AgCaSb (#62) was studied in DFT (PBE), where its magnetic moment equals 0.00 μB/formula unit.
GaCuTe₂ (#115) was studied in r2SCAN+rVV10, where its magnetic moment equals 0.00 μB/formula unit.